DFT results

compound & space group & functional & result \\
\hline
Gd2AlGe6 & C2/m & DFT (r2SCAN) & unit cell volume 736.2 Å³; number of atoms in the cell 36 \\
sulfur dioxide & Aea2 & r2SCAN+rVV10 & unit-cell volume 198.1 Å³; number of atoms in the cell 12 \\
Mg2STe & R3m & DFT (r2SCAN) & cell volume V (hexagonal axes, 24 atoms) 669.0 Å³; volume per atom 27.87 Å³ \\
Ru5Cu & P-62m & r2SCAN+SOC & volume of the unit cell 79.34 Å³; number of atoms in the cell 6 \\
Tl2CuSbS4 & I-4 & r2SCAN+rVV10 & cell volume (Z = 2) 406.9 Å³ \\
BaAgBr6 & R-3m & DFT (PBEsol) & conventional cell volume (hexagonal axes) 726.1 Å³; number of atoms in the cell 24 \\
TaVCN & R3m & MACE-MPA-0 (machine-learned potential) & volume of the unit cell (hexagonal axes, Z = 3) 120.7 Å³ \\
MgZn6Te7 & R3m & DFT (PBEsol) & volume of the conventional unit cell (hexagonal axes, Z = 3) 1204 Å³; volume per atom 28.67 Å³ \\
Ca2YBiO6 & R-3 & DFT (r2SCAN) & unit-cell volume (hexagonal axes, Z = 3) 429.0 Å³ \\
Y2O2Se & P-3m1 & DFT-LDA & volume of the unit cell 82.32 Å³; number of formula units Z 1 \\
K5AsS4Br2 & Amm2 & r2SCAN+rVV10 & volume of the unit cell 770.4 Å³; number of formula units Z 2 \\
Ca5Au4Al & P4/mmm & SevenNet-0 (machine-learned potential) & unit cell volume (Z = 1) 247.7 Å³ \\
SnInBiSe & P3m1 & r2SCAN+D3(BJ) & conventional cell volume 132.9 Å³; number of atoms in the cell 4 \\
Cs2SrYbAs2 & P-4m2 & r2SCAN+rVV10 & unit cell volume 228.2 Å³; number of formula units Z 1 \\
TiCrNiAl & F-43m & OFR2 & unit cell volume (Z = 4) 220.7 Å³ \\
1T-GeTe2 & P-3m1 & r2SCAN+rVV10 & unit cell volume 85.02 Å³; number of formula units Z 1 \\
Y8FeAg2 & C2/m & DFT (r2SCAN) & unit cell volume (Z = 2) 605.2 Å³ \\
Ga2AlAs3 & P3m1 & PET-MAD-S 1.6 (machine-learned potential) & unit cell volume 137.1 Å³; number of formula units Z 1 \\
Li2SiSe2S & Cc & DFT (r2SCAN) & volume of the conventional unit cell (Z = 4) 521.4 Å³ \\
Hf2SiAs3 & P-4m2 & BEEF-vdW & volume of the unit cell (Z = 1) 110.4 Å³ \\
GdIr3Pt2 & P6/mmm & DFT (PBEsol) & volume of the conventional unit cell (Z = 1) 103.6 Å³ \\
Ta2WMo2 & C2/m & DFT (PBE) & volume of the conventional unit cell (10 atoms) 166.7 Å³ \\
SnPb2SiO8 & C2/m & DFT (r2SCAN) & unit cell volume 284.4 Å³; number of formula units Z 2; volume per atom 11.85 Å³ \\
Sb2GaP2As & I-4m2 & PET-OMAD-S (machine-learned potential) & conventional cell volume (12 atoms) 306.6 Å³ \\
Fe2PtPd2Ni3 & Pmm2 & EAM (force field) & unit cell volume (8 atoms) 99.81 Å³ \\
TiSn3S7Te & P3m1 & vdW-DF3-opt2 & conventional cell volume 276.3 Å³; number of formula units Z 1 \\
silver aluminum selenide & P-4m2 & r2SCAN0 & cell volume V (4 atoms) 97.73 Å³ \\
CrRe3Fe2Al2 & Fmmm & hybrid DFT (HSE06) & unit cell volume 411.5 Å³; number of atoms in the cell 32 \\
Ba8Bi3AsSe2 & P2_1/m & DFT (r2SCAN) & unit cell volume 1187 Å³; number of formula units Z 2 \\
NiPdBe2 & P4/mmm & DFT (r2SCAN) & volume of the unit cell 39.68 Å³; number of atoms in the cell 4 \\
CoNiB & Ima2 & DFT (PBEsol) & volume of the conventional unit cell (Z = 4) 100.6 Å³ \\
Ti2Pt3S5Se5 & Cm & rVV10 & cell volume (30 atoms) 637.6 Å³; volume per atom 21.25 Å³ \\